r2SCAN predicts that K7(P6O18)(NO3)·H2O in #1 has a switching barrier upper bound of 249 meV/atom, a polar well depth upper bound of 118 meV/atom, an ideal switching field upper bound of 503 MV/cm and a non-polar reference's energy above the crystal of 118 meV/atom. r2SCAN predicts that Zn2Sc2O5 in #160 has a switching barrier upper bound of 153 meV/atom, a polar well depth upper bound of 147 meV/atom and a non-polar reference's energy above the crystal of 147 meV/atom.